{"compound": "Fe7Ir", "space_group": "No. 139", "method": "r²SCAN", "ρ × λ (worst axis) [×10⁻¹⁶ Ω m²]": 12.6, "degree of spin polarization of the current [%]": 26}
{"compound": "Ga4IrNiSc2", "space_group": "No. 38", "method": "r²SCAN", "ρ × λ (worst axis) [×10⁻¹⁶ Ω m²]": 19.2}
{"compound": "AlSn8Sr4", "space_group": "No. 25", "method": "r²SCAN", "ρ × λ (worst axis) [×10⁻¹⁶ Ω m²]": 133}
{"compound": "Ba2Pd3In4Sn", "space_group": "P-4m2", "method": "r²SCAN", "ρ × λ (worst axis) [×10⁻¹⁶ Ω m²]": 67.9}
{"compound": "CaGe2Mg2Pd2", "space_group": "No. 166", "method": "r²SCAN", "ρ × λ (worst axis) [×10⁻¹⁶ Ω m²]": 63.1}
{"compound": "Ag2In", "space_group": "No. 15", "method": "r²SCAN", "ρ × λ (worst axis) [×10⁻¹⁶ Ω m²]": 11.6}
{"compound": "PdAg2F", "space_group": "P4/mmm", "method": "r²SCAN", "ρ × λ (worst axis) [×10⁻¹⁶ Ω m²]": 71.5}
{"compound": "Fe2Rh9Zn", "space_group": "No. 123", "method": "r²SCAN", "ρ × λ (worst axis) [×10⁻¹⁶ Ω m²]": 13.4}
{"compound": "AgPtSr", "space_group": "No. 14", "method": "r²SCAN", "ρ × λ (worst axis) [×10⁻¹⁶ Ω m²]": 50.1}
{"compound": "Sb3Sc4", "space_group": "No. 12", "method": "r²SCAN", "ρ × λ (worst axis) [×10⁻¹⁶ Ω m²]": 49.0, "degree of spin polarization of the current [%]": 1}
{"compound": "CrFe2Ru", "space_group": "No. 123", "method": "r²SCAN", "ρ × λ (worst axis) [×10⁻¹⁶ Ω m²]": 8.33, "degree of spin polarization of the current [%]": -31}
{"compound": "AuCa6Pd2", "space_group": "No. 71", "method": "r²SCAN", "ρ × λ (worst axis) [×10⁻¹⁶ Ω m²]": 29.0}
{"compound": "Au3Ba2MgSb4", "space_group": "No. 115", "method": "r2SCAN+rVV10", "ρ × λ (worst axis) [×10⁻¹⁶ Ω m²]": 733}
{"compound": "Ga7Ni2Sc3", "space_group": "No. 65", "method": "r²SCAN", "ρ × λ (worst axis) [×10⁻¹⁶ Ω m²]": 28.7}
{"compound": "Cr4V3W", "space_group": "No. 123", "method": "r²SCAN", "ρ × λ (worst axis) [×10⁻¹⁶ Ω m²]": 18.0}
{"compound": "B4Nb2V", "space_group": "No. 71", "method": "r²SCAN", "ρ × λ (worst axis) [×10⁻¹⁶ Ω m²]": 13.1}
{"compound": "H4Hg3Sn", "space_group": "No. 2", "method": "r²SCAN", "ρ × λ (worst axis) [×10⁻¹⁶ Ω m²]": 28.8}
{"compound": "Au5MgSb", "space_group": "No. 123", "method": "r²SCAN", "ρ × λ (worst axis) [×10⁻¹⁶ Ω m²]": 10.5}
{"compound": "Sn3Sr3Zn", "space_group": "No. 12", "method": "r²SCAN", "ρ × λ (worst axis) [×10⁻¹⁶ Ω m²]": 164}
{"compound": "AgGa4PdSc2", "space_group": "No. 38", "method": "r²SCAN", "ρ × λ (worst axis) [×10⁻¹⁶ Ω m²]": 44.6}
{"compound": "Au2InPd9", "space_group": "No. 123", "method": "r²SCAN", "ρ × λ (worst axis) [×10⁻¹⁶ Ω m²]": 10.8}
{"compound": "Sr2Ru5Ga9", "space_group": "I4/mmm", "method": "r²SCAN", "ρ × λ (worst axis) [×10⁻¹⁶ Ω m²]": 33.5}
{"compound": "Y4AuSeS2", "space_group": "P2/m", "method": "r²SCAN", "ρ × λ (worst axis) [×10⁻¹⁶ Ω m²]": 25.6}
{"compound": "Ag3Ga2Zn7", "space_group": "No. 10", "method": "r²SCAN", "ρ × λ (worst axis) [×10⁻¹⁶ Ω m²]": 14.8}